| crystal | symmetry | functional | result |
|---|---|---|---|
| BaCa3O4 | Pm-3m | rigid-ion Morse (force field) | conventional cell volume (8 atoms) 124.4 Å³ |
| Re53Sn | R32 | DFT (PBEsol) | conventional cell volume (hexagonal axes) 2370 Å³; number of formula units Z 3 |